Calculated properties

[GGA-PBEsol] AgCrO2 (space group Cmcm): unit cell volume (Z = 4) = 184.1 Å³
[r2SCAN+rVV10] RbKO (space group No. 189): unit cell volume = 185.6 Å³, number of formula units Z = 3
[r2SCAN meta-GGA] Ho2ZrOs2Si3 (space group Cmcm): unit cell volume = 582.4 Å³, number of atoms in the cell = 32
[r2SCAN+rVV10] K2S5 (space group No. 19): unit cell volume (Z = 4) = 711.2 Å³